DFT results

VIrTe4 (2L) | r2SCAN+rVV10 | normal stiffness 72.5 GPa/nm | shear stiffness 23.6 GPa/nm | gap between the layers' outermost nuclei 2.70 Å
ScFe6Al6 in Immm, no. 71 | r²SCAN | states at the Fermi level per eV per atom of its element (Sc 3d) 0.49 | states at the Fermi level per eV per atom of its element (Fe 3d) 0.56 | states at the Fermi level per eV per atom of its element (Al 3p) 0.22
Sc3As2 in Pnma | r²SCAN | wavelength (dip in reflectance) 630 nm | reflectance (dip in reflectance) 28 %
Cs2RbCu2Br6 in C2/m, no. 12 | r2SCAN+rVV10 | magnetisation 0.029 T | spin polarisation at Fermi level -100 %